Calculated properties

KSc(SO4)2 (space group P-3) | r²SCAN+rVV10 | static dielectric constant: 7.2
tetragonal sodium hafnium fluoride (Na2HfF6) (space group P4_2/mnm) | r²SCAN | static dielectric constant: 5.2
orthorhombic BeCN2 (space group Fmm2) | r²SCAN | static dielectric constant: 4.6
hexagonal indium aluminum nitride (InAl2N3) (space group P6_3mc) | r²SCAN | static dielectric constant: 9.5
HoGaO3 (space group P63cm) | r²SCAN | static dielectric constant: 12.1
trigonal scandium yttrium aluminum nitride (ScYAlN3) (space group P3m1) | PBEsol | static dielectric constant: 12.9
rhombohedral rubidium nickel selenide (RbNi2Se3) (space group R-3m) | r²SCAN+rVV10 | static dielectric constant: 14.6
TiSi7C8 (space group P3m1) | LDA | static dielectric constant: 12.7